Calculated properties

Ir2NiPtCu6 in Pm / PBEsol / mean interatomic distance between iridium and its 12 nearest neighbouring atoms 2.621 Å